With HSEsol, we obtain for CaCd15Zn8Se16S8 (P1, triclinic) a net moment per formula unit of 0.00 μB. With r²SCAN, we obtain for CuPdF4 (C2/m, monoclinic) a net moment per formula unit of 1.00 μB. Calculations on double perovskite Ba2FeMoO6 (Fm-3m) with HSE06 (remark: doubtful) yield a net moment per formula unit of 4.0 μB. With GGA-PBE, we obtain for Pr2Cr2Si4C (Cmmm, orthorhombic) (remark: 4f moments left out) a net moment per formula unit of 1.92 μB. Calculations on Mg12TeS11 (P2/m) with r²SCAN yield a net moment per formula unit of 0.00 μB. Calculations on SrGaP (Cmcm, orthorhombic) with HSE06 yield a net moment per formula unit of 0.00 μB. Calculations on Na4SnGeBr2Cl6 (Cm, monoclinic) with r²SCAN+rVV10 yield a net moment per formula unit of 0.00 μB. With r²SCAN, we obtain for YBi3O6 (R-3, rhombohedral) a net moment per formula unit of 0.00 μB. Calculations on Sc2VNiO6 (P21/c, monoclinic) with r²SCAN (remark: another spin order may be lower) yield a net moment per formula unit of 3.0 μB. Calculations on Pd9NiIn2 (P4/mmm) with mBEEF (remark: other calculations of this phase find no net moment) yield a net moment per formula unit of 2.22 μB. Calculations on Bi14SnTcAs8S12 (P3m1) with r²SCAN+rVV10 yield a net moment per formula unit of 0.00 μB. Calculations on In3W5O15 (P4/mbm) with r²SCAN yield a net moment per formula unit of 0.00 μB. With r²SCAN+SOC, we obtain for NiMoF6 (R-3, rhombohedral) a net moment per formula unit of 0.00 μB. With r²SCAN, we obtain for PbLaO2Cl (Cmcm, orthorhombic) a net moment per formula unit of 0.00 μB. With r²SCAN, we obtain for Li2Mn2Hg13O3 (Cm, monoclinic) a net moment per formula unit of 0.35 μB. With LDA, we obtain for Co2Fe2PtNi3 (I4mm, tetragonal) (remark: another spin order may be lower) a net moment per formula unit of 10.87 μB.